Calculated properties

Task: estimate the r2SCAN+rVV10 result for trigonal KAu3Te2 in P-3m1, No. 164.
Answer: energy above hull 77 meV/atom, cohesive energy 3.21 eV/atom, density 7.86 g/cm³ and formation energy with spin-orbit coupling -0.291 eV/atom

Q: What does r²SCAN give for tetragonal Pd12Sn3Bi in P4/mmm, No. 123?
A: The field gradient Vzz (Bi) is 8.84 ×10²¹ V/m², the field gradient's asymmetry (Bi) is 0.00, the quadrupole coupling size (Bi) is 90.2 MHz and the highest NQR line (Bi) is 15.0 MHz.

Task: estimate the r2SCAN+rVV10 result for tetragonal LaYSb in I4/mmm, No. 139.
Answer: wavelength (dip in reflectance) 610 nm and reflectance (dip in reflectance) 32 %

Task: estimate the MEAM (force field) result for L11 PtCu in R-3m (at 3 GPa).
Answer: lowest optical phonon at the zone centre (negative if imaginary) 101.1 cm⁻¹

Task: estimate the PBEsol+DMFT result for a neutral Fe-on-Al antisite defect (Fe_Al) (site 2 of 2) in tetragonal Sc12FeAl3 in P4/mmm, No. 123 (calculated in a cell of 32 atoms).
Answer: largest lasting moment of a d shell in the paramagnet 2.044 μB and largest instantaneous moment of a d shell 2.501 μB

Task: estimate the r²SCAN result for Zr3NiPt2Ga2Al in Amm2.
Answer: bulk modulus 163 GPa

Q: What does r2SCAN+rVV10 give for I4/mmm Ba2ZrO4(001) on F-43m GaSb(110)?
A: The work of separation is 0.269 J/m², the shortest distance across is 3.56 Å and the interface dipole is -0.456 eV.

Q: What does r²SCAN give for Mg2STe in R3m (+4.5% shear strain between [1-100] and [0001])?
A: The lowest optical phonon at the zone centre (negative if imaginary) is 29.02 cm⁻¹, the mean electronic relative permittivity is 4.505 and the long-wavelength refractive index (mean over directions) is 2.122.

Q: What does r²SCAN give for tetragonal K3VO4 in I-42m, No. 121?
A: The quadrupole coupling size (O) is 1.08 MHz and the highest NQR line (O) is 0.306 MHz.

Task: estimate the r2SCAN+rVV10 result for the cubic BN (100)/cubic SrTiO3 (100) interface.
Answer: work of separation 3.03 J/m², shortest distance across 1.37 Å and interface dipole 0.0453 eV

Q: What does r²SCAN give for YPdZn in Pnma (no spin)?
A: The bulk modulus is 97 GPa.

Q: What does r2SCAN+rVV10 give for UO2(H2AsO4)2·H2O in C2/c?
A: The elastic constant (C46) is -1.4 GPa.

Q: What does r2SCAN with HSE06 band edges give for a H interstitial defect (H_i) in tetragonal ordered BeSn0.5Ge0.5P2 in I-4, No. 82 (in the growth limit that most favours this defect)?
A: The formation energy with Fermi level at valence band top (charge +1) is 0.98 eV, the formation energy with Fermi level at valence band top (charge 0) is 2.47 eV and the formation energy with Fermi level at valence band top (charge -1) is 3.60 eV.

Q: What does r2SCAN+rVV10 give for tetragonal BiCuOTe in P4/nmm, No. 129?
A: The net moment is 0.00 μB/atom.

Q: What does r²SCAN give for orthorhombic Ni5AgAu2In16 in I222, No. 23?
A: The volume is 19.7 Å³/atom.

Task: estimate the r2SCAN+rVV10 result for the tetragonal AgInSe2 (110)/zircon-type CaCrO4 (101) interface.
Answer: work of separation 0.46 J/m², shortest distance across 2.23 Å and interface dipole 1.87 eV

Task: estimate the r²SCAN result for CaPt6Al12 in R-3m.
Answer: energy of formation -0.87 eV/atom

Task: estimate the r²SCAN result for orthorhombic ZnGeN2 in Pna21.
Answer: hole mass (along a) 0.77 m_e, hole mass (along b) 1.9 m_e and hole mass (along c) 2.4 m_e

Task: estimate the HSE06 with r2SCAN's spin-orbit shift result for 1L-GaS/1L-MoTeSe.
Answer: computed lower sheet's gap 1.59 eV and computed upper sheet's gap 3.30 eV

Q: What does r²SCAN give for the (100) half-Heusler TiRhSb surface (Rh-terminated, with TiSb beneath, from the bulk band edges)?
A: The surface ionization energy is 4.44 eV.

Task: estimate the r2SCAN+rVV10 result for SeS in P4/nmm.
Answer: volume 24.7 Å³/atom

Q: What does r2SCAN+rVV10 give for P4/nmm TaMoN(001) on F-43m ScNiSb(100) (remark: this method failed a lab check: work of separation)?
A: The work of separation is 1.78 J/m².

Task: estimate the r2SCAN+U result for trigonal KMnScF6 in P-31c, No. 163.
Answer: electrons per atom (filled shells, K 3p) 6.0, band centre from the valence band top (filled shells, K 3p) -11.48 eV, electrons per atom (filled shells, Mn 3d) 5.1, band centre from the valence band top (filled shells, Mn 3d) -1.57 eV, electrons per atom (filled shells, Sc 3d) 1.0 and band centre from the valence band top (filled shells, Sc 3d) -4.64 eV

Q: What does r2SCAN+U give for tetragonal EuPd2P2 in I4/mmm, No. 139?
A: The mean spins with what they induce (Eu) is 6.97 μB.

Task: estimate the r²SCAN result for ZrGeF6 in Fm-3m.
Answer: mean Bader charge (Zr) 2.90 e, mean Bader charge (Ge) 1.65 e and mean Bader charge (F) -0.76 e

Q: What does r2SCAN+rVV10 with HSE06 band edges give for Ge on the As site (Ge_As) in anorpiment (As2S3) (Wyckoff site 2i, x = 0.06, y = 0.14, z = 0.33)?
A: The transition level above valence band (0/-1) is 0.98 eV and the transition level below conduction band (0/-1) is 1.66 eV.

Q: What does MACE-MPA-0 (machine-learned potential) give for tetragonal Mn2CrIr2CuGa2 in P-4m2, No. 115?
A: The bulk modulus is 169 GPa.

Task: estimate the r2SCAN+rVV10 with HSE06 band edges result for the rhombohedral Sb2Te3 (0001)/enargite-type Cu3PSe4 (010) heterojunction.
Answer: valence offset (film less substrate) 0.448 eV and conduction offset (film less substrate) -0.412 eV

Task: estimate the r2SCAN + spin-orbit coupling result for n-type carriers in orthorhombic Cu2GeTe3 in Imm2, No. 44 (remark: The undoped crystal's own electrons and holes change the coefficient by 10 μV/K or more up to 10²⁰ per cm³ at 300 K, up to 10²¹ at 600 K and up to 10²¹ at 900 K, and the second set's often at heavier doping and lower temperature too. Those values, of which some even have their sign reversed, hang on the overlap, and on giving electrons and holes the same relaxation time. r2SCAN can close a real gap).
Answer: highest power factor over relaxation time (300 K) 1.3 ×10¹⁰ W/(m K² s), highest power factor over relaxation time (600 K) 4.8 ×10¹⁰ W/(m K² s) and highest power factor over relaxation time (900 K) 8.3 ×10¹⁰ W/(m K² s)

Task: estimate the r2SCAN+rVV10 result for triclinic C13H9AuCl3N in P-1, No. 2.
Answer: field gradient Vzz (N) 2.37 ×10²¹ V/m², field gradient's asymmetry (N) 0.97, quadrupole coupling size (N) 1.17 MHz and highest NQR line (N) 1.16 MHz

Task: estimate the r²SCAN result for a neutral H interstitial in Sc2Te in I4/mmm (30-atom cell).
Answer: largest shift of a host atom 0.026 Å

Q: What does HSE give for a random solid solution of LaSc0.75Pd0.25O3 in Pnma, No. 62?
A: The computed band gap is 1.69 eV.